Within r²SCAN, HfRuFe₄ (F4̄3m) (remark: another spin order may be lower) is found to have a magnetic moment per formula unit of 11.21 μB.
layered antiperovskite Li7O2Br3 (I4/mmm) was studied in r²SCAN, where its total spin moment equals 0.00 μB/formula unit.